DFT results

At the DFT-r2SCAN level, half-Heusler SnCoTi shows a unit cell volume of 208.9 Å³, a number of atoms in the cell of 12 and a volume per atom of 17.41 Å³. At the DFT-r2SCAN level, BaKBN2 (space group Cmcm) shows a unit cell volume of 378.6 Å³ and a number of atoms in the cell of 20. At the PET-MAD-S 1.6 (machine-learned potential) level, MgSr2S2Br2 (space group I4/mmm) shows a unit cell volume of 377.8 Å³ and a number of atoms in the cell of 14. At the r²SCAN+rVV10 level, AlBe4AsSe4 (space group R3m) shows a unit cell volume (hexagonal axes, 30 atoms) of 550.2 Å³. At the r²SCAN+D3(BJ) level, C2H9N4Te4P (space group Cc) shows a unit cell volume of 1325 Å³ and a number of formula units Z of 4. At the DFT-PBEsol level, AlTa2 (space group P6_3/mmc) shows a unit cell volume (6 atoms) of 100.5 Å³ and a volume per atom of 16.74 Å³. According to PET-OMAD-S (machine-learned potential), IrPTe (space group P2_13) has a unit cell volume (Z = 4) of 219.8 Å³. According to r²SCAN+D3(BJ), SnPd5Se2 (space group I4/mmm) has a unit cell volume (16 atoms) of 285.4 Å³. According to HSE06+D3, aluminum oxide chloride (space group Pmmn) has a unit cell volume of 86.70 Å³ and a number of formula units Z of 2. According to SevenNet-l3i5 (machine-learned potential), MgCu2Ga (space group P4/mmm) (remark: doubtful: it relaxed to a cell whose proportions differ from the given one's by over 8%) has a unit cell volume (Z = 1) of 56.95 Å³ and a volume per atom of 14.24 Å³. At the DFT (LDA) level, SeTe2 (space group P1) shows a unit cell volume (Z = 2) of 171.2 Å³ and a volume per atom of 28.53 Å³. According to DFT-r2SCAN, BeSi4O9 (space group Ccc2) has a unit cell volume (Z = 4) of 698.9 Å³.